| Compound | Space group | System | Theory | Remark | Result |
|---|---|---|---|---|---|
| Ga₂MnSe₄ | I4̄, #82 | (100) surface plane, outermost layer half a layer of Se, subsurface MnGa₂ | r2SCAN meta-GGA | - | displacement of surface selenium atoms away from the middle of the slab 0.10 Å |
| Li4CeSc3Se8 | R-3m | - | r2SCAN meta-GGA | - | electron effective mass m* 0.71 m_e |
| AgIrSbO6 | P-31c | (10-12) surface, ending in 2 O over 2 O and IrSb | r2SCAN meta-GGA | - | direction-averaged surface stress (tensile positive) 0.0 N/m |
| Te₃Ti | P2₁/m, #11 | (102̄) surface plane | r²SCAN+rVV10 | - | surface energy 0.26 J m-2 |
| HfO₄Si | - | diffusion of oxygen-site fluorine via oxygen vacancies, zircon-type, +3 charge state | RPA+ on r²SCAN's orbitals | The guest and the vacancy have formal charges of one sign, so they may repel, and be kept together only by the definition; The r2SCAN search in 324 sites also met a path whose top is at only about 1.7 eV; this method missed its lab check | E_mig for diffusion in three dimensions 2.39 eV |
| GaInRh | P6̄2m, #189 | - | r2SCAN meta-GGA | - | formation energy per atom -0.44 eV atom⁻¹ |
| AgP₂ | P2₁/c, #14 | +1% biaxial strain in the (100) plane | r2SCAN meta-GGA | - | longest P–X distance (X = first-shell neighbor) 2.707 Å; strain perpendicular to the (100) plane -0.697 % |
| Bi₆La₅Y | C2/m, #12 | - | r²SCAN+rVV10 | - | second-order elastic constant C46 18.3 GPa |
| F₅MgNi | C2/c, #15 | - | r²SCAN+U and HSE06 | - | wavenumber of the most intense infrared band 653 1/cm; band strength A of the most intense IR absorption 518 km/mol; sum of IR intensities 2047 km/mol; highest longitudinal-optic (LO) polar mode frequency 763 1/cm |
| CrF₆MnNa | P321, #150 | - | r²SCAN+U | - | vibrational free energy at 50 K 52 meV atom⁻¹; vibrational free energy at 100 K 50 meV atom⁻¹; vibrational free energy at 200 K 38 meV atom⁻¹; vibrational free energy at 298 K 18 meV atom⁻¹; vibrational free energy at 600 K -83 meV atom⁻¹; vibrational free energy at 1000 K -274 meV atom⁻¹ |
| GeAsP | C2 | - | r²SCAN+rVV10 and r²SCAN | - | wavenumber of the most intense infrared band 346 1/cm; band strength A of the most intense IR absorption 63.0 km/mol; sum of IR intensities 239 km/mol; highest longitudinal-optic (LO) polar mode frequency 384 1/cm |
| BaGePtSr | R3m, #160 | - | r²SCAN+rVV10 | - | germanium 4p occupation number per atom 3.6; centre of gravity of the occupied Ge 4p states with respect to the Fermi energy -2.53 eV |